DFT results

Task: estimate the DFT (r2SCAN) result for Be3WN4 (beryllium tungsten nitride) (space group I-42m).
Answer: magnetic moment per formula unit 0.00 μB